Calculated properties

Q: What does rev-vdW-DF2 give for AlB3N4 in Pm (-2% uniaxial strain along [100])?
A: The maximum first-shell bond length around aluminum is 1.944 Å and the mean transverse normal strain is 0.187 %.